Simulation summary

tetragonal AgCuSn (I4mm, No. 107)
functional: DFT (PBEsol)
volume: 17.3 Å³/atom

tetragonal Ca4Au3Sb (I4/mmm, No. 139)
functional: r2SCAN meta-GGA
volume: 24.8 Å³/atom

cubic Nb3AuGa (P2_13, No. 198)
functional: r2SCAN meta-GGA
volume: 17.1 Å³/atom

4H-GeC
functional: DFT (PBEsol)
volume: 11.9 Å³/atom

Sc6Zr2O (C2/m)
functional: r2SCAN meta-GGA
volume: 21.3 Å³/atom

FeOF (Pmc21)
functional: r2SCAN+U
volume: 11.0 Å³/atom

monoclinic La2PdSn3 (Cm, No. 8)
functional: DFT (PBEsol)
volume: 25.7 Å³/atom

orthorhombic Pt12InSb3 (Fmm2, No. 42)
functional: r2SCAN meta-GGA
volume: 16.8 Å³/atom

monoclinic CuNiO2 (C2/m, No. 12)
functional: PET-OMat-S (machine-learned potential)
volume: 9.9 Å³/atom

AgCrBr4 (P2/m)
functional: r2SCAN+U+rVV10
volume: 26.3 Å³/atom

trigonal NbMo3Mn8 (P3m1, No. 156)
functional: r2SCAN meta-GGA
volume: 13.9 Å³/atom

rhombohedral ScInAl2N4 (R3m, No. 160), +1.5% biaxial strain parallel to (0001)
functional: DFT (PBEsol)
volume: 10.3 Å³/atom